{"compound": "Y₂CoPt", "space_group": "Pmc2₁", "method": "r2SCAN", "convex hull distance ΔE_hull [meV atom⁻¹]": 105, "energy of cohesion [eV per atom]": 5.33, "DOS at the Fermi level [per eV per atom]": 0.59, "Sommerfeld parameter γ from the bare DOS at EF [mJ/(mol K²)]": 5.60, "ρ_calc [g cm⁻³]": 8.23, "ΔEf with SOC [eV per atom]": -0.656}
{"compound": "Ba4MgSb3O12", "space_group": "Im-3m", "method": "r2SCAN", "convex hull distance ΔE_hull [meV atom⁻¹]": 41, "energy of cohesion [eV per atom]": 5.01, "DOS at the Fermi level [per eV per atom]": 0.08, "Sommerfeld parameter γ from the bare DOS at EF [mJ/(mol K²)]": 3.6, "ρ_calc [g cm⁻³]": 6.65, "ΔEf with SOC [eV per atom]": -2.420}
{"compound": "Dy₂NiAs₂", "space_group": "P6₃/mmc", "method": "r2SCAN", "convex hull distance ΔE_hull [meV atom⁻¹]": 27, "DOS at the Fermi level [per eV per atom]": 0.23, "Sommerfeld parameter γ from the bare DOS at EF [mJ/(mol K²)]": 2.70, "ρ_calc [g cm⁻³]": 8.67}
{"compound": "BiCrOsO6", "space_group": "P-31c", "method": "r2SCAN+U", "convex hull distance ΔE_hull [meV atom⁻¹]": 24, "DOS at the Fermi level [per eV per atom]": 0.29, "Sommerfeld parameter γ from the bare DOS at EF [mJ/(mol K²)]": 6.21, "ρ_calc [g cm⁻³]": 8.11, "ΔEf with SOC [eV per atom]": -1.531}